First-principles data

[DFT (r2SCAN)] tetragonal Ba₂In₇Sn (space group P-4m2): ω_p = 4.55 eV, rms band velocity at the Fermi level = 9.50 ×10⁵ m/s, figure of merit ρ_0λ = 24.0 ×10⁻¹⁶ Ω m², plasma frequency along the direction where it is lowest = 1.79 eV, max. plasma freq. = 5.43 eV, best-axis ρλ = 17.2 ×10⁻¹⁶ Ω m²
[DFT (r2SCAN)] monoclinic La₃Mg₃Ni₂ (space group C2/m): ω_p = 2.66 eV, rms band velocity at the Fermi level = 3.08 ×10⁵ m/s, figure of merit ρ_0λ = 23.4 ×10⁻¹⁶ Ω m², plasma frequency along the direction where it is lowest = 2.29 eV, max. plasma freq. = 2.95 eV, best-axis ρλ = 19.5 ×10⁻¹⁶ Ω m²
[DFT (r2SCAN)] tetragonal CaGa₂PdPt (space group P4/nmm): ω_p = 4.20 eV, rms band velocity at the Fermi level = 4.72 ×10⁵ m/s, figure of merit ρ_0λ = 14.9 ×10⁻¹⁶ Ω m², plasma frequency along the direction where it is lowest = 3.65 eV, max. plasma freq. = 4.44 eV, best-axis ρλ = 12.6 ×10⁻¹⁶ Ω m²
[DFT (r2SCAN)] monoclinic Ge₂La₂Mn₂N (space group C2/m): ω_p = 1.05 eV, rms band velocity at the Fermi level = 2.03 ×10⁵ m/s, figure of merit ρ_0λ = 98.5 ×10⁻¹⁶ Ω m², plasma frequency along the direction where it is lowest = 0.71 eV, max. plasma freq. = 1.41 eV, best-axis ρλ = 59.4 ×10⁻¹⁶ Ω m²
[r2SCAN+rVV10] monoclinic PaPb₂Rb₂S₆ (space group C2/m): ω_p = 1.79 eV, rms band velocity at the Fermi level = 2.73 ×10⁵ m/s, figure of merit ρ_0λ = 44.3 ×10⁻¹⁶ Ω m², plasma frequency along the direction where it is lowest = 0.21 eV, max. plasma freq. = 2.38 eV, best-axis ρλ = 26.1 ×10⁻¹⁶ Ω m²
[DFT (r2SCAN)] tetragonal AlGaSr (space group P4/nmm): ω_p = 2.60 eV, rms band velocity at the Fermi level = 5.88 ×10⁵ m/s, figure of merit ρ_0λ = 47.1 ×10⁻¹⁶ Ω m², plasma frequency along the direction where it is lowest = 1.05 eV, max. plasma freq. = 3.10 eV, best-axis ρλ = 34.4 ×10⁻¹⁶ Ω m²
[DFT (r2SCAN)] orthorhombic AuCa₂Ge₃ (space group Fddd): ω_p = 1.97 eV, rms band velocity at the Fermi level = 4.80 ×10⁵ m/s, figure of merit ρ_0λ = 62.2 ×10⁻¹⁶ Ω m², plasma frequency along the direction where it is lowest = 1.50 eV, max. plasma freq. = 2.24 eV, best-axis ρλ = 50.4 ×10⁻¹⁶ Ω m²
[DFT (r2SCAN)] Tb3Ru4Si12 (space group Cmce): ω_p = 1.84 eV, rms band velocity at the Fermi level = 3.18 ×10⁵ m/s, figure of merit ρ_0λ = 49.8 ×10⁻¹⁶ Ω m², plasma frequency along the direction where it is lowest = 1.78 eV, max. plasma freq. = 1.88 eV, best-axis ρλ = 47.9 ×10⁻¹⁶ Ω m²
[DFT (r2SCAN)] tetragonal AgSc₈ (space group I4/mmm): ω_p = 2.17 eV, rms band velocity at the Fermi level = 2.09 ×10⁵ m/s, figure of merit ρ_0λ = 23.2 ×10⁻¹⁶ Ω m², plasma frequency along the direction where it is lowest = 1.50 eV, max. plasma freq. = 3.11 eV, best-axis ρλ = 11.4 ×10⁻¹⁶ Ω m²
[DFT (r2SCAN)] tetragonal Cu₁₂SiZn₃ (space group P4/mmm): ω_p = 7.39 eV, rms band velocity at the Fermi level = 9.31 ×10⁵ m/s, figure of merit ρ_0λ = 8.68 ×10⁻¹⁶ Ω m², plasma frequency along the direction where it is lowest = 7.06 eV, max. plasma freq. = 7.55 eV, best-axis ρλ = 8.30 ×10⁻¹⁶ Ω m²
[r2SCAN+rVV10] monoclinic CuPaSe₄Tl (space group P2₁/m): ω_p = 2.44 eV, rms band velocity at the Fermi level = 6.92 ×10⁵ m/s, figure of merit ρ_0λ = 57.8 ×10⁻¹⁶ Ω m², plasma frequency along the direction where it is lowest = 0.07 eV, max. plasma freq. = 4.23 eV, best-axis ρλ = 19.3 ×10⁻¹⁶ Ω m²
[DFT (r2SCAN)] orthorhombic NbTa₄W₃ (space group Pmmm): ω_p = 7.02 eV, rms band velocity at the Fermi level = 6.01 ×10⁵ m/s, figure of merit ρ_0λ = 6.58 ×10⁻¹⁶ Ω m², plasma frequency along the direction where it is lowest = 6.21 eV, max. plasma freq. = 7.89 eV, best-axis ρλ = 5.14 ×10⁻¹⁶ Ω m²
[DFT (r2SCAN)] monoclinic Fe₃P₄Pd (space group Pm): ω_p = 2.59 eV, rms band velocity at the Fermi level = 4.32 ×10⁵ m/s, figure of merit ρ_0λ = 32.6 ×10⁻¹⁶ Ω m², plasma frequency along the direction where it is lowest = 1.93 eV, max. plasma freq. = 3.05 eV, best-axis ρλ = 21.7 ×10⁻¹⁶ Ω m²
[DFT (r2SCAN)] orthorhombic GdPdSn (space group Pnma): ω_p = 2.72 eV, rms band velocity at the Fermi level = 3.59 ×10⁵ m/s, figure of merit ρ_0λ = 26.0 ×10⁻¹⁶ Ω m², plasma frequency along the direction where it is lowest = 2.63 eV, max. plasma freq. = 2.79 eV, best-axis ρλ = 23.0 ×10⁻¹⁶ Ω m²
[DFT (r2SCAN)] monoclinic Ca₈Pd₂Pt (space group Cm): ω_p = 2.56 eV, rms band velocity at the Fermi level = 4.21 ×10⁵ m/s, figure of merit ρ_0λ = 33.2 ×10⁻¹⁶ Ω m², plasma frequency along the direction where it is lowest = 2.32 eV, max. plasma freq. = 2.76 eV, best-axis ρλ = 27.5 ×10⁻¹⁶ Ω m²
[DFT (r2SCAN)] tetragonal Sb₈Ti₅ (space group I4₁22): ω_p = 2.18 eV, rms band velocity at the Fermi level = 3.02 ×10⁵ m/s, figure of merit ρ_0λ = 34.1 ×10⁻¹⁶ Ω m², plasma frequency along the direction where it is lowest = 1.08 eV, max. plasma freq. = 2.56 eV, best-axis ρλ = 25.2 ×10⁻¹⁶ Ω m²
[DFT (r2SCAN)] Fe2Co3Ir4 (space group C2/m): ω_p = 4.09 eV, rms band velocity at the Fermi level = 3.12 ×10⁵ m/s, figure of merit ρ_0λ = 10.3 ×10⁻¹⁶ Ω m², plasma frequency along the direction where it is lowest = 3.13 eV, max. plasma freq. = 4.87 eV, best-axis ρλ = 7.57 ×10⁻¹⁶ Ω m²
[DFT (r2SCAN)] tetragonal AuCrPd₁₄ (space group P4/mmm): ω_p = 4.75 eV, rms band velocity at the Fermi level = 2.97 ×10⁵ m/s, figure of merit ρ_0λ = 8.23 ×10⁻¹⁶ Ω m², plasma frequency along the direction where it is lowest = 4.36 eV, max. plasma freq. = 4.94 eV, best-axis ρλ = 7.89 ×10⁻¹⁶ Ω m²
[DFT (r2SCAN)] orthorhombic La₂Pd₅Si₃ (space group Cmc2₁): ω_p = 2.68 eV, rms band velocity at the Fermi level = 3.04 ×10⁵ m/s, figure of merit ρ_0λ = 22.7 ×10⁻¹⁶ Ω m², plasma frequency along the direction where it is lowest = 1.91 eV, max. plasma freq. = 3.56 eV, best-axis ρλ = 13.8 ×10⁻¹⁶ Ω m²
[r2SCAN+rVV10] orthorhombic S₂SeTl₄ (space group Cmcm): ω_p = 0.43 eV, rms band velocity at the Fermi level = 3.13 ×10⁵ m/s, figure of merit ρ_0λ = 889 ×10⁻¹⁶ Ω m², plasma frequency along the direction where it is lowest = 0.36 eV, max. plasma freq. = 0.49 eV, best-axis ρλ = 705 ×10⁻¹⁶ Ω m²
[DFT (r2SCAN)] YPt2B2C (space group I4/mmm): ω_p = 5.15 eV, rms band velocity at the Fermi level = 5.81 ×10⁵ m/s, figure of merit ρ_0λ = 12.5 ×10⁻¹⁶ Ω m², plasma frequency along the direction where it is lowest = 5.07 eV, max. plasma freq. = 5.31 eV, best-axis ρλ = 12.4 ×10⁻¹⁶ Ω m²
[DFT (r2SCAN)] monoclinic Ge₂IrPd (space group P2₁/m): ω_p = 3.82 eV, rms band velocity at the Fermi level = 6.64 ×10⁵ m/s, figure of merit ρ_0λ = 24.3 ×10⁻¹⁶ Ω m², plasma frequency along the direction where it is lowest = 2.81 eV, max. plasma freq. = 5.10 eV, best-axis ρλ = 14.1 ×10⁻¹⁶ Ω m²
[r2SCAN+rVV10] monoclinic Bi₂OY₂ (space group C2/m): ω_p = 2.46 eV, rms band velocity at the Fermi level = 5.37 ×10⁵ m/s, figure of merit ρ_0λ = 46.6 ×10⁻¹⁶ Ω m², plasma frequency along the direction where it is lowest = 1.17 eV, max. plasma freq. = 3.08 eV, best-axis ρλ = 32.7 ×10⁻¹⁶ Ω m²
[DFT (r2SCAN)] Li4Ca5Pt4 (space group I4/m): ω_p = 2.66 eV, rms band velocity at the Fermi level = 3.65 ×10⁵ m/s, figure of merit ρ_0λ = 28.1 ×10⁻¹⁶ Ω m², plasma frequency along the direction where it is lowest = 2.46 eV, max. plasma freq. = 3.03 eV, best-axis ρλ = 23.0 ×10⁻¹⁶ Ω m²